Computed values

r2SCAN+rVV10 predicts that Cs3KMg2I8 (space group P-3m1) has a quadrupole coupling size (Mg) of 4.79 MHz and a highest NQR line (Mg) of 1.44 MHz. DFT-r2SCAN gives Sr6ZnNb2O12 (space group C2/m) a quadrupole coupling size (Nb) of 14.4 MHz and a highest NQR line (Nb) of 2.38 MHz.